DFT results

orthorhombic Al3Mg2Mn [Cmcm] | r²SCAN | average net Bader charge per Mg atom 1.54 e | average net Bader charge per Mn atom -1.21 e | average net Bader charge per Al atom -0.63 e
monoclinic ZrO2 [P21/c], Ga on Zr's site next to Ta on Zr's site | HSE (remark: some electrons of Ga_Zr–Ta_Zr(-3) may be the host's own) | binding energy of the complex for Ga_Zr^1- + Ta_Zr^0 + 2 e⁻ ⇌ (Ga_Zr–Ta_Zr)^3- (> 0 is attractive) 0.19 eV
monoclinic CsI4In2Tl [P2/m], cesium-site potassium (K_Cs), site fraction 1/4 | GGA-PBEsol | substitutional energy 0.03 eV
triclinic O12Pu3Rb2Sr [P-1] | HSE | calculated bandgap 2.73 eV